DFT results

| formula | space group | case | theory | four-phonon contribution to the total scattering rate of heat-carrying phonons at room temperature (BTE, r2SCAN) [%] | Λ50 at room temperature (phonon BTE, r2SCAN) [nm] |
|---|---|---|---|---|---|
| Cs3CuTiS4 | C2 | temperature: 300 | DFT (r2SCAN) | 20 | 4.5 |